First-principles data

* half-Heusler NbCoSb: the RPA on formation and cohesion (on r²SCAN's orbitals) cohesive energy by the RPA 4.90 eV per atom
* C15 CaPt2 (Fd-3m): the RPA on formation and cohesion (on r²SCAN's orbitals) cohesive energy by the RPA 5.16 eV per atom, formation energy by the RPA -0.92 eV per atom
* AlB3C3 (C2/m): the RPA on formation and cohesion (on r²SCAN's orbitals) cohesive energy by the RPA 6.02 eV per atom, formation energy by the RPA -0.12 eV per atom
* Sr2RhNbO6 (R-3): the RPA on formation and cohesion (on r²SCAN's orbitals) cohesive energy by the RPA 5.68 eV per atom, formation energy by the RPA -2.643 eV per atom
* anti-Ruddlesden–Popper Ca4As2O: the RPA on formation and cohesion (on r²SCAN's orbitals) cohesive energy by the RPA 3.93 eV per atom